K2CdGeSe4 (I-4) by PBEsol+D3 (remark: doubtful: it relaxed to a cell whose proportions differ from the given one's by over 8%) → unit cell volume 463.3 Å³, number of formula units Z 2, volume per atom 28.96 Å³
AlFeMnMo (P4mm) by GGA-PBEsol → unit cell volume (Z = 1) 49.09 Å³
In₂PAs (I4̄2d) by GGA-PBE → unit cell volume 447.6 Å³, number of formula units Z 4
MgF₂·4H₂O (P2₁/c) by r2SCAN+D3 → unit cell volume 248.7 Å³, number of atoms in the cell 30